Computed values

Formula, Space group, Functional, Result
Ca2In, P63/mmc, r2SCAN, interband contribution to ε2 at 0.5 eV 18; interband contribution to ε2 at 0.75 eV 25; interband contribution to ε2 at 1 eV 24; interband contribution to ε2 at 1.25 eV 24; interband contribution to ε2 at 1.5 eV 26; interband contribution to ε2 at 2 eV 14
Co2PtS3, P42/mmc, r²SCAN+rVV10, theoretical smallest valence-to-conduction band separation at the same k-point 0.84 eV